InAlSeS2 (No. 9); r2SCAN meta-GGA; volume of the conventional unit cell: 520.8 Å³; number of atoms in the cell: 20